Computed values

Task: estimate the r²SCAN and r²SCAN+rVV10 result for In₂Ag₂SeS₃ (C2, no. 5).
Answer: low-frequency dielectric constant 10

Task: estimate the r²SCAN+D3(BJ)-ATM result for Zr3TiN4O2 (Amm2).
Answer: low-frequency dielectric constant 17

Q: What does LDA give for S-site P (P_S) in Pd₂US₄ (C2/c, no. 15) (on 1 of 16 sublattice sites) (remark: doubtful: the cells may differ in a second way, such as a distortion that only some of them made, so their differences needn't come from the stated change)?
A: The net spin magnetisation per cell is 6.998 Bohr magnetons.

Q: What does r²SCAN+rVV10 give for ScSiTe₃ (P-31m, no. 162) (temp. 300 K)?
A: The lattice thermal conductivity κ_L in the a direction is 6.6 W/(m K), the lattice thermal conductivity along [010] is 6.6 W/(m K) and the lattice thermal conductivity along [001] is 1.3 W/(m K).